Crystal, Symmetry, Method, Remark, Highest optical phonon frequency at Γ [cm⁻¹]
orthorhombic RuWO₅, No. 51, CHGNet 0.3.0 (machine-learned potential), without LO-TO splitting, 866